- Au4Zn3 [I4/mmm]: r2SCAN reflectance (450 nm) 68 %, reflectance (550 nm) 77 %, reflectance (633 nm) 85 %, reflectance (650 nm) 86 %
- PrFeGe3 [I4mm]: r2SCAN reflectance (450 nm) 54 %, reflectance (550 nm) 54 %, reflectance (633 nm) 55 %, reflectance (650 nm) 55 %
- MnPt2 [Cmcm]: r2SCAN reflectance (450 nm) 61 %, reflectance (550 nm) 61 %, reflectance (633 nm) 61 %, reflectance (650 nm) 62 %
- Pd8Bi2Sb [Immm]: r2SCAN reflectance (450 nm) 53 %, reflectance (550 nm) 57 %, reflectance (633 nm) 61 %, reflectance (650 nm) 61 %
- BaPdAuGa2 [P4/nmm]: r2SCAN reflectance (450 nm) 55 %, reflectance (550 nm) 69 %, reflectance (633 nm) 70 %, reflectance (650 nm) 70 %
- WMo6 [I4/mmm]: r2SCAN reflectance (450 nm) 60 %, reflectance (550 nm) 58 %, reflectance (633 nm) 59 %, reflectance (650 nm) 59 %
- Zr2Co2Al [P4/mbm]: r2SCAN reflectance (450 nm) 56 %, reflectance (550 nm) 56 %, reflectance (633 nm) 57 %, reflectance (650 nm) 57 %
- InGaSn6 [P4/mmm]: r2SCAN reflectance (450 nm) 87 %, reflectance (550 nm) 87 %, reflectance (633 nm) 83 %, reflectance (650 nm) 83 %
- MgRh4B4 [P42/nmc]: r2SCAN reflectance (450 nm) 50 %, reflectance (550 nm) 52 %, reflectance (633 nm) 52 %, reflectance (650 nm) 51 %
- LaSc2Ir2 [I4/mmm]: r2SCAN reflectance (450 nm) 52 %, reflectance (550 nm) 46 %, reflectance (633 nm) 47 %, reflectance (650 nm) 49 %
- Sc4PtAg2In [R-3m]: r2SCAN reflectance (450 nm) 39 %, reflectance (550 nm) 43 %, reflectance (633 nm) 44 %, reflectance (650 nm) 44 %
- fcc Nd [Fm-3m]: r2SCAN reflectance (450 nm) 59 %, reflectance (550 nm) 60 %, reflectance (633 nm) 64 %, reflectance (650 nm) 65 %
- Sr2Ni2Si [R-3m]: r2SCAN+rVV10 reflectance (450 nm) 46 %, reflectance (550 nm) 39 %, reflectance (633 nm) 47 %, reflectance (650 nm) 48 %
- Sc4Rh2PdIn [R-3m]: r2SCAN reflectance (450 nm) 33 %, reflectance (550 nm) 33 %, reflectance (633 nm) 39 %, reflectance (650 nm) 43 %
- Pd8GaAl2 [Immm]: r2SCAN reflectance (450 nm) 59 %, reflectance (550 nm) 62 %, reflectance (633 nm) 62 %, reflectance (650 nm) 63 %
- La6RhSe3S2 [C2/m]: r2SCAN+rVV10 reflectance (450 nm) 29 %, reflectance (550 nm) 20 %, reflectance (633 nm) 25 %, reflectance (650 nm) 26 %